| crystal | symmetry | system | functional | peak figure of merit with electrons at 900 K for the lattice scaled from 300 K |
|---|---|---|---|---|
| Ni3 O8 Zn2 | C2/m | - | derived from AMSET without the carriers' screening of phonons (r²SCAN's bands fitted to HSE06's, with spin-orbit coupling), and from the phonons' Boltzmann equation (r²SCAN+U) | 0.21 |
| Bi6 O12 W1 | R-3 | temperature: 300 | derived from AMSET without the carriers' screening of phonons (r²SCAN's bands fitted to HSE06's, with spin-orbit coupling), and from the phonons' Boltzmann equation (r²SCAN+rVV10) | 0.22 |